First-principles data

Compound  Symmetry  Method  Result
SnPt2S2Se4  #12  SCAN+rVV10  unit cell volume 398.1 Å³; number of atoms in the cell 18
Zn5SeS4  #82  DFT-r2SCAN  unit-cell volume (20 atoms) 403.2 Å³